formula & symmetry & system & theory & change in cell volume induced by one extra copper atom [Å^3] & total magnetic moment of the cell with one extra Cu atom relative to the pristine cell [μ_B] \\
\hline
monoclinic CrIn$_{36}$Zn$_{3}$N$_{40}$ & Pm, no. 6 & $\mathrm{Cu_{i}}$ center & r²SCAN & 16.7 & 0.87 \\